First-principles data

| formula | space group | system | method | remark | Sommerfeld coefficient [mJ/(mol K²)] | experimental value |
|---|---|---|---|---|---|---|
| Ni₆AlAs | P4/mmm, #123 | - | PBEsol+DMFT | - | 18.616 | - |
| YCo₂Ga₂ | I4/mmm, #139 | - | PBEsol+DMFT | - | 7.655 | - |
| Co₄Pt₅Cu | P4/mmm, #123 | - | PBEsol+DMFT | - | 169.5 | - |
| Co | Pm3̄n, #223 | - | PBEsol+DMFT | - | 22.09 | Co (hex, P63/mmc): Sommerfeld coefficient 4.7 mJ/(mol K²) |
| TaNb₂MoW₁₂ | Fmmm, #69 | - | PBEsol+DMFT | doubtful: the k-mesh, or the interpolation on it, may be too coarse | 15.02 | - |
| L10 CoPt | P4/mmm | +1.5% biaxial strain in the (001) plane | PBEsol+DMFT | - | 40.44 | - |
| Ti2Co4AlCu | P4/mmm | at 10 GPa | PBEsol+DMFT | - | 4.984 | - |
| A15 Cr₃Rh | Pm3̄n, #223 | - | PBEsol+DMFT | - | 23.504 | Sommerfeld coefficient 34.6 mJ/(mol K²) (β A15) |